Computed values

compound  symmetry  functional  remark  result
Zr2NiAs2  P63/mmc  DFT (LDA)  -  cell volume V 167.8 Å³; number of atoms in the cell 10
Pb2Sn4TeSSe4  Cmmm  DFT (PBEsol)  -  unit cell volume 662.4 Å³; number of formula units Z 2
orthorhombic Eu₃In₂P₄  Pnnm, orthorhombic  hybrid DFT (HSE06)  -  volume of the conventional unit cell (18 atoms) 470.3 Å³
2H-VS₂  P6₃/mmc, hexagonal  DFT (LDA)  doubtful  unit cell volume (6 atoms) 94.90 Å³
PtPd4  I4/m  EAM (force field)  -  volume of the unit cell 146.0 Å³; number of atoms in the cell 10
monoclinic Sc₃GaAlN₅  Cm, monoclinic  DFT (r2SCAN)  -  unit cell volume 208.6 Å³; number of atoms in the cell 20; volume per atom 10.43 Å³
monoclinic LaAu₂ScO₄  C2/m, monoclinic  DFT (r2SCAN)  -  unit cell volume (16 atoms) 264.9 Å³
trigonal GaYO₃  P3m1, trigonal  MACE-MPA-0+D3(BJ) (machine-learned potential)  -  cell volume V 62.81 Å³; number of formula units Z 1; volume per atom 12.56 Å³